Simulation summary

compound  space group  system  functional  Seebeck coefficient calculated with AMSET at 900 K and a hole concentration of 10¹⁹ cm⁻³ [μV K⁻¹]  (S²σ)_max for hole doping (AMSET, T = 900 K) [μW/(cm K²)]  doping-optimised p-type AMSET power factor along the most favourable axis at 900 K [μW/(cm K²)]  best-to-worst-axis S²σ ratio at 900 K from AMSET, at the hole concentration that maximises the best-axis S²σ  peak p-type ZT at 900 K with an assumed lattice thermal conductivity
La3Au3Bi2Sb2 (lanthanum gold bismuth antimonide)  #199  temperature: 900, bands: hse06, carriers: holes, doping: 19  AMSET without the carriers' screening of phonons (r2SCAN's bands fitted to HSE06's, with spin-orbit coupling)  79  44.1  44.1  1.0  1.70